Computed values

We ran DFT (r2SCAN) on Mn4VNb (F-43m) and found that its niobium 4d occupation number per atom is 4.5, its EF-referenced center of mass of the occupied Nb 4d partial DOS is -2.21 eV, its vanadium 3d occupation number per atom is 3.8, its EF-referenced center of mass of the occupied V 3d partial DOS is -1.65 eV, its manganese 3d occupation number per atom is 5.8 and its EF-referenced center of mass of the occupied Mn 3d partial DOS is -2.46 eV.